Simulation summary

- CaSiTeO6 (space group P312): HSE06 computed direct band gap 5.73 eV, computed band gap including spin-orbit coupling 5.47 eV, computed E_g^dir (with SOC) 5.73 eV
- Rb2AgMg2F7 (space group I4/mmm): HSE06 computed direct band gap 5.62 eV, computed band gap including spin-orbit coupling 5.29 eV, computed E_g^dir (with SOC) 5.44 eV